Simulation summary

r²SCAN run on ordered CaCu2Sn0.5Ge1.5 (P-4m2, tetragonal) finished: field gradient Vzz (Ca) = 1.17 ×10²¹ V/m², field gradient's asymmetry (Ca) = 0.15, quadrupole coupling size (Ca) = 1.15 MHz, highest NQR line (Ca) = 0.247 MHz, field gradient Vzz (Sn) = -16.3 ×10²¹ V/m², field gradient's asymmetry (Sn) = 0.00
r²SCAN with HSE06 band edges run on ordered Hf0.5Zr0.5O2 (P-1, triclinic), N dopant on an O site, site multiplicity 2, Wyckoff letter i, coordinates 0.43, 0.17, 0.34 (remark: further charges may be stable) finished: transition level above valence band (+3/+2) = 1.33 eV, transition level below conduction band (+3/+2) = 4.04 eV, transition level above valence band (+2/+1) = 1.58 eV, transition level below conduction band (+2/+1) = 3.80 eV, transition level above valence band (+1/0) = 1.63 eV, transition level below conduction band (+1/0) = 3.75 eV
r²SCAN run on Sc2MgZn16 (R3m) finished: bulk modulus = 94 GPa
r²SCAN+rVV10 run on Tl2PuSnSe4 (P2/m, monoclinic) finished: volume = 29.0 Å³ per atom